Calculated properties

compound & method & conventional cell volume (43 atoms) [Å³] \\
\hline
γ-Ni31Si12 & HSEsol & 444.6 \\